First-principles data

Compound, Symmetry, Functional, Result
MnTaNbO6, P21212, r2SCAN+U, lowest optical phonon frequency ω_opt(Γ) 60 1/cm
Cr2GeC, P63/mmc, r2SCAN meta-GGA, lowest optical phonon frequency ω_opt(Γ) -264 1/cm; maximum zone-center phonon frequency without the nonanalytic correction 670 1/cm
ThBC, P4122, r2SCAN meta-GGA, lowest optical phonon frequency ω_opt(Γ) 31 1/cm; maximum zone-center phonon frequency without the nonanalytic correction 1216 1/cm
NiMoN2, P63/mmc, r2SCAN meta-GGA, lowest optical phonon frequency ω_opt(Γ) 93 1/cm; maximum zone-center phonon frequency without the nonanalytic correction 684 1/cm